DFT results

1. AsP3 (P-3m1): RPA@r2SCAN enthalpy of mixing ΔH_mix with respect to pure P-3m1 phosphorus and P-3m1 arsenic 16.28 meV per atom